Crystal  Symmetry  Theory  Result  measured
AlGdO3  #74  DFT (r2SCAN)  largest spin moment within a sphere 6.86 μB  AlGdO3 (Pnma): ordered moment 6.1 μB (for Gd, below 0.83 of the Néel temperature, neutron diffraction)
Al2Ba3MoO8  #164  r2SCAN+U  largest spin moment within a sphere 1.14 μB  -
VPt6In  P4/mmm  DFT (r2SCAN)  largest spin moment within a sphere 1.37 μB  -
Cu4Ge3O12Si  #25  r2SCAN+U+rVV10  largest spin moment within a sphere 0.73 μB; best other order less best altermagnet -8.0 meV per magnetic atom  -